| Crystal | Space group | System | Method | Remark | Result |
|---|---|---|---|---|---|
| baddeleyite (ZrO2) | - | niobium–silicon complex (Nb_Zr–Si_Zr) | PBE0 | some electrons of Si_Zr(-2) may be the host's own | binding energy (positive if they attract) (Nb_Zr(-1) + Si_Zr(-2) → Nb_Zr–Si_Zr(-3)) -0.17 eV |
| HfO2 | Pca21 | F on O's site next to Y on Hf's site | PBE0 | - | binding energy (positive if they attract) (F_O(+1) + Y_Hf(0) → F_O–Y_Hf(+1)) 0.28 eV; binding energy (positive if they attract) (F_O(+1) + Y_Hf(-1) → F_O–Y_Hf(0)) 0.43 eV |
| 4H-SiC | P63mc | Ge on Si's site next to interstitial O | DFT-r2SCAN | - | binding energy (positive if they attract) (Ge_Si(0) + O_i(+1) → Ge_Si–O_i(+1)) -0.22 eV; binding energy (positive if they attract) (Ge_Si(0) + O_i(0) → Ge_Si–O_i(0)) -0.11 eV; binding energy (positive if they attract) (Ge_Si(0) + O_i(-2) → Ge_Si–O_i(-2)) -0.11 eV |
| GaN | - | sulfur–sulfur complex (S_N–S_N) | DFT-HSE06 | - | binding energy (positive if they attract) (Fermi level at the valence band's top) -0.50 eV; binding energy (positive if they attract) (Fermi level at mid-gap) -0.50 eV; binding energy (positive if they attract) (Fermi level at the conduction band's bottom) -0.50 eV; binding energy (positive if they attract) (between neutral defects) -0.50 eV |